| Formula | Symmetry | Method | Remark | Result |
|---|---|---|---|---|
| indium bismuth oxide InBiO2 | R-3m, #166 | DFT-r2SCAN | - | unit-cell volume (hexagonal axes, Z = 3) 201.0 Å³ |
| δ′-Ti2N | - | DFT-PBE | - | unit-cell volume (12 atoms) 153.0 Å³ |
| sodium strontium arsenide NaSrAs | P-62m, #189 | DFT-r2SCAN | - | unit-cell volume 243.5 Å³; number of atoms in the cell 9 |
| ordered Mg0.25Zn0.75O | Pm-3m, #221 | vdW-DF-cx | - | unit-cell volume 78.58 Å³; number of atoms in the cell 8 |
| zirconium nitride ZrN | P63/mmc, #194 | AM05 | - | unit-cell volume (4 atoms) 47.12 Å³ |
| In3BN2P2 | P3m1, #156 | DFT-r2SCAN | - | unit-cell volume 136.5 Å³; number of atoms in the cell 8 |
| intermetallic YPtAu4 | F-43m, #216 | DFT-HSE06 | - | unit-cell volume (24 atoms) 455.9 Å³; volume per atom 19.00 Å³ |
| niobium titanium molybdenum sulfide NbTiMoS6 | P3m1, #156 | rVV10 | - | unit-cell volume 173.5 Å³; number of formula units Z 1; volume per atom 19.27 Å³ |
| molybdenum vanadium selenide MoVSe4 | P-6m2, #187 | rev-vdW-DF2 | - | unit-cell volume (Z = 1) 121.7 Å³; volume per atom 20.28 Å³ |
| bismuth manganese oxide BiMnO3 | R3, #146 | PET-OMat-S (machine-learned potential) | not the ground state | unit-cell volume (hexagonal axes) 387.1 Å³; number of formula units Z 6 |
| strontium aluminum niobium oxide Sr2AlNbO6 | P4/mmm, #123 | LAK | - | unit-cell volume 124.4 Å³; number of atoms in the cell 10; volume per atom 12.44 Å³ |
| intermetallic NbAl7 | Fm-3m, #225 | PET-OMat-S (machine-learned potential) | - | unit-cell volume 524.2 Å³; number of formula units Z 4 |